Calculated properties

MnGeF6 [R-3]; DFT-PBEsol; calculated bandgap: 2.04 eV
cubic ordered Mg₀.₂₅Cd₀.₇₅O [Pm-3m, no. 221]; DFT-PBEsol; DOS within ~0.4 eV of E_F: 0.190 states/eV per atom; Hill-averaged shear modulus G_H: 58.22 GPa; polycrystalline Young's modulus (Hill): 154.4 GPa; highest Γ-point phonon frequency of the simulation cell: 429.5 1/cm; ν_H: 0.326; speed of sound (longitudinal, polycrystalline): 5.626 km s⁻¹